DFT results

Crystal	Symmetry	Theory	Result
triclinic Mn2GaCrO6	P1, no. 1	r2SCAN+U	hole eff. mass (20° from [01−1]) 3.0 m_0; hole effective mass at 14° from the normal to the bc plane 14 m_0; hole eff. mass (18° from c) 16 m_0
triclinic C10H9N3O3	P-1, no. 2	r2SCAN+rVV10	hole eff. mass (14° from [01−1]) 5.0 m_0; hole effective mass m_h* at 11° from [100] 30 m_0
Ba3Te2S	Immm	r2SCAN+rVV10	a-axis hole effective mass 0.37 m_0; m_h* (∥ c) 0.79 m_0; m*_h,b 1.2 m_0
trigonal NaNiScF6	P-31c, no. 163	r2SCAN+U	m_h* (∥ c) 32 m_0
tetragonal AgGa2AsSe2	I-4m2, no. 119	r2SCAN+rVV10	m_h (∥ ab) 0.60 m_0; m_h* (∥ c) 0.72 m_0
orthorhombic C3H2F3N	P2_12_12_1, no. 19	r2SCAN+rVV10	m_h* (∥ c) 9.7 m_0; m*_h,b 23 m_0; a-axis hole effective mass 44 m_0
monoclinic C6H5N3O	P2_1/c, no. 14	r2SCAN+rVV10	a-axis hole effective mass 1.8 m_0; hole effective mass perpendicular to the ab plane 2.0 m_0
monoclinic vanadium oxydifluoride	C2, no. 5	r2SCAN+U	hole effective mass at 2° from the normal to the bc plane 8.2 m_0
GdScO2	R-3m	r²SCAN	m_h (∥ ab) 0.85 m_0
rhombohedral K4Pr3NpS8	R-3m, no. 166	r2SCAN+rVV10	m_h (∥ ab) 1.6 m_0; m_h* (∥ c) 36 m_0
Rb2HgTe2	Ibam	r2SCAN+rVV10	a-axis hole effective mass 0.96 m_0; m*_h,b 1.9 m_0; m_h* (∥ c) 2.2 m_0
trigonal KNaIrF6	P312, no. 149	r²SCAN	m_h (∥ ab) 42 m_0; m_h* (∥ c) 33 m_0
rhombohedral CsPbSeF	R-3m, no. 166	r2SCAN+rVV10	m_h (∥ ab) 0.62 m_0; m_h* (∥ c) 28 m_0
Bi2MgTe4	R-3m	r2SCAN+rVV10	m_h (∥ ab) 0.71 m_0; m_h* (∥ c) 0.56 m_0
orthorhombic K5TiCl8	Cmmm, no. 65	r2SCAN+U+rVV10	m*_h,b 15 m_0; a-axis hole effective mass 32 m_0
orthorhombic Rb2CuBrCl3	Aea2, no. 41	r2SCAN+rVV10	m*_h,b 0.75 m_0; a-axis hole effective mass 0.75 m_0
CeAc2NiO6	C2/m	r2SCAN+U	m*_h,b 0.81 m_0; m_h* (∥ c) 1.1 m_0
Rb2Zn3F8	C2/m	r²SCAN	m_h* (∥ c) 3.6 m_0; m*_h,b 7.7 m_0
monoclinic LaU2O7	P2_1/m, no. 11	r2SCAN+U	a-axis hole effective mass 1.9 m_0; m*_h,b 3.8 m_0
monoclinic Bi(NO3)(SeO3)	C2/c, no. 15	r2SCAN+rVV10	hole effective mass at 7° from the normal to the bc plane 2.4 m_0; m*_h,b 2.6 m_0; hole eff. mass (7° from c) 6.6 m_0
monoclinic CsKGeSe3	C2/m, no. 12	r2SCAN+rVV10	m*_h,b 1.1 m_0; effective hole mass along a direction tilted 11° from the normal to the a–b plane 3.5 m_0; hole effective mass m_h* at 11° from [100] 12 m_0
α-ferric oxide	R-3c, no. 167	r2SCAN+U	m_h (∥ ab) 1.6 m_0; m_h* (∥ c) 2.3 m_0
monoclinic TlCa2AcSe4	P2/m, no. 10	r2SCAN+rVV10	hole eff. mass (4° from [101]) 0.34 m_0; m*_h,b 0.63 m_0; hole eff. mass (3° from [10−1]) 11 m_0
orthorhombic BaLaCuTe2Se	Cmcm, no. 63	r2SCAN+rVV10	a-axis hole effective mass 0.48 m_0; m*_h,b 0.79 m_0; m_h* (∥ c) 2.1 m_0
triclinic C8H12ClN3O	P-1, no. 2	r2SCAN+rVV10	m*_h,b 2.1 m_0; hole eff. mass (20° from [11−1]) 12 m_0
WMo2Te4Se2	P3m1	r2SCAN+rVV10	m_h (∥ ab) 0.56 m_0
KScGeBr6	P-31c	r2SCAN+rVV10	m_h (∥ ab) 8.5 m_0; m_h* (∥ c) 10 m_0
monoclinic CaV(PO4)2	C2/m, no. 12	r2SCAN+U	m*_h,b 3.1 m_0; hole eff. mass (30° from c) 24 m_0
BaSr2CrF8	P-1	r2SCAN+U	hole effective mass m_h* at 2° from [100] 9.0 m_0
monoclinic CsRbCoCl4	P2_1/m, no. 11	r2SCAN+U+rVV10	m*_h,b 6.1 m_0; hole effective mass m_h* at 9° from [100] 24 m_0; effective hole mass along a direction tilted 9° from the normal to the a–b plane 39 m_0
tetragonal RaPbCl4	P4/mmm, no. 123	r2SCAN+rVV10	m_h (∥ ab) 1.4 m_0; m_h* (∥ c) 2.2 m_0
monoclinic Rb2La2PuO6	C2/m, no. 12	r²SCAN	hole eff. mass (9° from [10−1]) 28 m_0; m*_h,b 48 m_0